Calculated properties

RbNa2CrO4 in I-42m by r²SCAN+U, for one domain at 0 K → unsigned longitudinal piezoelectric modulus d in the c direction 0.0 pC/N